DFT results

r²SCAN gives GaZr<sub>4</sub>N<sub>4</sub> (P4mm, no. 99) a net magnetic moment of 0.00 μB per formula unit. r2SCAN+rVV10 predicts that GaO (P42/m) has a net magnetic moment of 0.00 μB per formula unit.